DFT-r2SCAN gives Sr2Pt3ZnGa4 (P-4m2) a Vzz at the Sr nucleus of 2.81 ×10²¹ V/m², a strontium electric field gradient (EFG) asymmetry parameter of 0.36, a magnitude of the Sr quadrupole coupling constant of 20.7 MHz, a highest nuclear quadrupole resonance frequency of strontium of 3.42 MHz, a Vzz at the Zn nucleus of 0.92 ×10²¹ V/m² and a zinc electric field gradient (EFG) asymmetry parameter of 0.00. r2SCAN+U gives the (100) surface of Ni4TiGeO8 (F-43m) (remark: with the H2O split) an E_ads(H2O) on a metal or metalloid ion of -1.85 eV and a ΔΔE_ads(CO − H2O) at a metal/metalloid ion site of 1.23 eV. DFT-HSE06 predicts that the silicon-silicon pair (Si_Ga–Si_Ga) in monoclinic InGaZnO4 (#10) (ordered alloy) has a binding energy Eb (EF at the VBM, positive = bound) of 0.09 eV, a binding energy Eb (EF at midgap, positive = bound) of 0.09 eV, a binding energy Eb (EF at the CBM, positive = bound) of 0.09 eV and a binding energy Eb (neutral pair from neutral constituents, positive = bound) of 0.09 eV. r2SCAN with HSE06 band edges gives a vacant nitrogen site (Va_N) in low-pressure Mg3BN3 (2c (1/3, 2/3, 0.25), at the chemical potentials most favorable to the defect) (remark: further charges may be stable) a formation energy with the Fermi level at midgap of 0.49 eV. DFT-r2SCAN gives CaFe6Ge6 (Immm) a nearest-neighbour Fe–Ge distance of 2.49 angstrom, a Ge–Ge nearest-neighbor distance of 2.50 angstrom and a nearest-neighbour Ca–Ge distance of 2.83 angstrom. DFT-r2SCAN predicts that tetragonal CaCuIn3 (#107) has an absorptive part of the interband relative permittivity at 3 eV of 14 and an absorptive part of the interband relative permittivity at 5 eV of 4.3. DFT (LDA) predicts that CsCl-type PdIn (+2% (111) biaxial strain) has a lowest zone-center optical phonon frequency (negative if imaginary) of 126.9 cm⁻¹. MACE-MPA-0 (machine-learned potential) predicts that tetragonal LuSb2O4Cl (#123) (remark: without LO-TO splitting) has a highest optical phonon frequency at Γ of 555 cm⁻¹. DFT-r2SCAN gives hexagonal MgZr2Zn6 (#191) a worst-axis ρ0λ of 27.0 ×10⁻¹⁶ Ω m². DFT-r2SCAN gives orthorhombic Nb2Si (#62) a K0 of 197 GPa. PET-OMAD-S+D3(BJ) (machine-learned potential) gives SrZnSi2N4 (I-4) a K0 of 150 GPa. DFT-r2SCAN predicts that tetragonal Sr2Cu3SnGe4 (#115) has a CIELAB lightness L* of 76, a CIE 1976 a* coordinate of 2, a CIE 1976 b* coordinate of -1 and a C* of 2. r2SCAN+rVV10 predicts that CsLiZnTe2 (I-4m2) has a hull distance of 0.0 meV per atom, a cohesive energy Ec of 2.87 eV per atom, a D_calc of 4.98 g/cm³ and a DFT+SOC formation energy of -1.043 eV per atom. r2SCAN+rVV10 gives monoclinic La4AgTe2Se (#10) an elastic modulus c44 of 39.6 GPa, an elastic modulus c55 of 38.6 GPa, an elastic modulus c66 of 26.9 GPa, an elastic modulus c15 of -18.0 GPa and an elastic modulus c25 of 20.2 GPa. r2SCAN+rVV10 predicts that triclinic C14H26Cl4Hg2N2O4P2S2 (#2) has a mean Bader effective charge QB of N of -1.67 e, a mean Bader effective charge QB of H of 0.08 e, a mean Bader effective charge QB of Hg of 0.82 e, a mean Bader effective charge QB of C of 0.16 e, a mean Bader effective charge QB of P of 3.33 e and a mean Bader effective charge QB of O of -1.37 e. HISS+SOC predicts that Pd7Cd (Fm-3m) has a mean atomic volume of 15 Å3/atom. Experiment gives Cd2(SO4)(OH)2 (C2/c) a density of 4.56 g/cm³ (β). DFT-r2SCAN gives Cd2(SO4)(OH)2 (C2/c) a modulus of rigidity (G) of 25.7 GPa, a Young's modulus of 69.0 GPa, a Poisson's ratio σ of 0.34, a D_calc of 4.52 g/cm³, a bulk modulus of 72.4 GPa and a universal elastic anisotropy index of 0.40. DFT-r2SCAN predicts that orthorhombic In2TaAsO8 (#65) has a formation enthalpy of -2.0 eV per atom. DFT-r2SCAN gives 2H-YCuO2 (#194) a mean linear expansion coefficient α at 1000 K of 4.1 10⁻⁶/K and a mean linear expansion coefficient α at 1300 K of 4.2 10⁻⁶/K. r2SCAN+U gives orthorhombic Mg14CoAlO16 (#47) a mean Bader effective charge QB of Mg of 1.74 e, a mean Bader effective charge QB of Co of 0.68 e, a mean Bader effective charge QB of Al of 2.57 e and a mean Bader effective charge QB of O of -1.73 e. r2SCAN+rVV10 gives C13H13NO5 (Pc) a hull distance of 173 meV per atom, a cohesive energy Ec of 5.05 eV per atom and a D_calc of 1.49 g/cm³. DFT-HSE06 predicts that lithium-site cobalt (Co_Li) in ferroelectric LiNbO3 (remark: further charges may be stable) has a ZPL energy for electron capture by the +3 charge state of 4.11 eV, a structural relaxation energy after a defect of charge +3 captures an electron of 0.76 eV, a ⟨ħω⟩ (e⁻ capture, initial q = +3) of 78 meV, a Huang–Rhys factor (lower bound) for electron capture in the +3 charge state of 9.7, a configuration-coordinate crossing-point barrier for electron capture by the +3 charge state of 3.67 eV and a PL band maximum ħω_max for radiative capture of a CBM electron in charge state +3 of 3.35 eV. Measurements on Ti (P63/mmc) find a shear modulus of 44.8 GPa (polycrystal, annealed), a Young's modulus of 120 GPa (hcp), a Poisson's ratio of 0.34 (>99% pure), a C11 of 162.4 GPa (single crystal), a C12 of 92 GPa (hcp, single crystal, 298 K) and a C13 of 69 GPa (α, hexagonal close-packed, single crystal, 298 K, adiabatic). r2SCAN+D4 predicts that α-Ti (#194) has a G (polycrystalline average) of 53.8 GPa, an aggregate Young's modulus of 140 GPa, an isotropic Poisson ratio ν of 0.303, a C11 of 191 GPa, a C12 of 88.1 GPa and a C13 of 77.0 GPa. DFT-PBEsol predicts that the (110) surface of tetragonal Pb2Sn2SSe3 (#99) (14.9 Å thick film) has an E_surf of 0.3 J m⁻². r2SCAN+U gives NiV2O6 (P-1) a D_calc of 4.36 g/cm³ and an energy above the convex hull of competing phases of 0 meV per atom. DFT-r2SCAN gives hexagonal SrScSi4N7 (#186) (remark: without LO-TO splitting) a highest optical phonon frequency at Γ of 1053 cm⁻¹. DFT-r2SCAN gives orthorhombic Ti6NbIr5 (#71) a Vzz at the Nb nucleus of 2.48 ×10²¹ V/m², a niobium electric field gradient (EFG) asymmetry parameter of 0.72, a magnitude of the Nb quadrupole coupling constant of 19.2 MHz and a highest nuclear quadrupole resonance frequency of niobium of 3.06 MHz. HSE06 + SOC gives n-type conduction in monoclinic LiScP2O7 (#4) a thermoelectric power (TEP) at 300 K with doping of 1e+18 per cubic centimetre of -659 μV K⁻¹, a thermoelectric power (TEP) at 300 K with doping of 1e+19 per cubic centimetre of -461 μV K⁻¹, a thermoelectric power (TEP) at 300 K with doping of 1e+20 per cubic centimetre of -266 μV K⁻¹ and a thermoelectric power (TEP) at 300 K with doping of 1e+21 per cubic centimetre of -92 μV K⁻¹. r2SCAN-L predicts that neutral antisite vanadium on the ruthenium sublattice in tetragonal VRuIr6 (#123) (pure-element reservoirs, 32-atom supercell) (remark: doubtful: it includes the strain energy of another functional's geometry) has a formation energy of -2.0 eV. In the lab, unstrained AgCN (R3m) shows a refractive index of 1.94 (at 589 nm, greatest principal value). G0W0+BSE predicts that rhombohedral AgCN (#160) (+1% (11-20) biaxial strain) has an Eb (lowest direct exciton) of 1.060 eV, an optical gap (lowest bright exciton) of 5.052 eV and a n(589 nm) with excitonic effects of 1.868. DFT-r2SCAN predicts that tetragonal LaZnSbO (#129) has a number of 5s electrons per antimony atom in filled states of 1.7, a VBM-referenced center of mass of the occupied Sb 5s partial DOS of -9.54 eV, a number of 5p electrons per antimony atom in filled states of 4.4, a VBM-referenced center of mass of the occupied Sb 5p partial DOS of -2.70 eV, a number of 2p electrons per oxygen atom in filled states of 4.7 and a VBM-referenced center of mass of the occupied O 2p partial DOS of -4.34 eV. r2SCAN+U+rVV10 gives monoclinic K2CoBr4 (#11) a paramagnetic Curie temperature θp of -6.4 K.